PBE+U gives K2CoTe2O6 (space group C2/m) a net moment per formula unit of 0.00 μB.
DFT (PBE) predicts that Ta2SiO7 (space group F222) has a net moment per formula unit of 0.00 μB.
r2SCANh predicts that Ba8Sr7MgTi16O48 (space group I4/mmm) has a net moment per formula unit of 0.00 μB.
DFT (r2SCAN) predicts that cubic OsLuNaH₆ (space group F4̄3m, cubic) has a net moment per formula unit of 0.00 μB.